Simulation summary

DFT (PBEsol) run on orthorhombic PdPt2Si (Pmc21, #26) finished: cell volume = 119.5 Å³, number of formula units Z = 2
DFT (r2SCAN) run on orthorhombic PbPdCa (Pnma, #62) finished: cell volume (12 atoms) = 285.7 Å³
r²SCAN+rVV10 run on hexagonal Co3Th7 (P63mc, #186) finished: cell volume (Z = 2) = 496.2 Å³
DFT (r2SCAN) run on monoclinic MnLaGe2 (P21/m, #11) finished: cell volume (8 atoms) = 171.4 Å³
DFT (r2SCAN) run on orthorhombic Rh5Hf2Ge (Pbam, #55) finished: cell volume (Z = 2) = 241.3 Å³
r²SCAN+rVV10 run on trigonal Pt2B (P-3m1, #164) finished: cell volume (3 atoms) = 39.12 Å³
PET-OMAD-S (machine-learned potential) run on trigonal AlGa2As3 (P3m1, #156) finished: cell volume = 136.7 Å³, number of formula units Z = 1
DFT (PBEsol) run on BaPO3 (I4/mmm) finished: cell volume (20 atoms) = 260.4 Å³
revTPSS run on orthorhombic Al2Ru (Fddd, #70) finished: cell volume = 329.7 Å³, number of formula units Z = 8, volume per atom = 13.74 Å³
DFT (r2SCAN) run on TiAl5 (C2/m) finished: cell volume = 192.2 Å³, number of atoms in the cell = 12
hybrid DFT (HSE06) run on rhombohedral KSbTe2 (R-3m, #166) finished: cell volume (hexagonal axes) = 426.9 Å³, number of atoms in the cell = 12, volume per atom = 35.58 Å³
r²SCAN+rVV10 run on tetragonal AgKO (I4/mmm, #139) finished: cell volume = 514.1 Å³, number of atoms in the cell = 24
DFT (PBEsol) run on tetragonal Fe2RuIrCe4Si4 (I-42m, #121) finished: cell volume = 441.7 Å³, number of atoms in the cell = 24
SevenNet-0 (machine-learned potential) run on hexagonal CuAgSr2As2 (P-6m2, #187) finished: cell volume = 145.8 Å³, number of formula units Z = 1, volume per atom = 24.31 Å³
r²SCAN+rVV10 run on TiVCo2P2 (P-4m2) finished: cell volume = 77.38 Å³, number of formula units Z = 1
DFT (PBEsol) run on monoclinic GeSiO4 (Pc, #7) finished: cell volume = 183.1 Å³, number of atoms in the cell = 12